First-principles data

Task: estimate the DFT-HSE06 result for Hf3O24RaV8 (P-1, triclinic) (remark: the magnetic order is undecided).
Answer: magnetic moment 6.00 μB per formula unit

Q: What does r2SCAN+rVV10 give for Ge2Sc2Se5 (P-3m1, trigonal)?
A: The magnetic moment is 0.00 μB per formula unit.

Q: What does r2SCAN+rVV10 give for CaMn2P2 (P-3m1, trigonal)?
A: The magnetic moment is 0.00 μB per formula unit.

Task: estimate the r2SCAN+U result for Li2MnTi3O8 (P31c) (remark: the magnetic order is undecided).
Answer: magnetic moment 5.00 μB per formula unit

Task: estimate the r2SCAN+U+rVV10 result for Cl6CuPu (C2/m, monoclinic).
Answer: magnetic moment 3.00 μB per formula unit

Task: estimate the DFT-PBEsol result for Ir7Lu4OsSc4 (P-43m, cubic).
Answer: magnetic moment 0.00 μB per formula unit

Task: estimate the r2SCAN+U result for CuFe2O8Sr3 (Pmm2, orthorhombic).
Answer: magnetic moment 0.00 μB per formula unit

Task: estimate the PBE+U result for F5Rb2V (Cmcm, orthorhombic) (remark: another spin order may be lower).
Answer: magnetic moment 2.0 μB per formula unit

Task: estimate the PBE0 result for GaO3Sc (C2/m, monoclinic).
Answer: magnetic moment 0.00 μB per formula unit

Q: What does r2SCAN+U give for CeLaO4Rb2 (P2/m, monoclinic)?
A: The magnetic moment is 0.00 μB per formula unit.

Task: estimate the DFT-r2SCAN result for KNTeZr (P4/nmm, tetragonal).
Answer: magnetic moment 0.00 μB per formula unit

Task: estimate the DFT-r2SCAN result for Al2BLaRu2 (P4/mmm, tetragonal).
Answer: magnetic moment 0.00 μB per formula unit